Computed values

1. Y3SiTe2 in Immm: PBEsol with spin–orbit coupling λep 0.24, Σλ_ν/λ for the three lowest phonon branches (ν = 1–3) 20 %, critical temperature for superconductivity 0.00 K, anisotropic superconducting transition temperature 0.00 K, Sommerfeld constant γ including the electron-phonon factor (1 + λ) 5.9 mJ/(K² mol of formula units), density of states at the Fermi level for both spins 0.34 per eV per atom
2. Au3Ag2Zn in Cmmm, orthorhombic: DFT (r2SCAN) a-axis lattice constant 4.128 angstrom, crystal density 14.31 g/cm³, ⟨dNN⟩ 2.801 angstrom, minimum first-shell distance around Ag 2.803 angstrom, maximum distance from Ag to its first-shell neighbors 2.989 angstrom
3. diamond cubic Si in Fd-3m, Ga on Si's site next to interstitial Ni: hybrid DFT (HSE06) (remark: at or just beyond a band edge in HSE06) (+1/0) charge transition level above the VBM 0.00 eV, (+1/0) charge transition level below the CBM 1.15 eV
4. Ni6AuZn5 in P2/m, monoclinic, (001) face, 6.2 Å film: DFT-PBEsol (remark: doubtful: the cell's symmetry or starting geometry may have kept it from a lower structure) E_surf 1.8 J m⁻²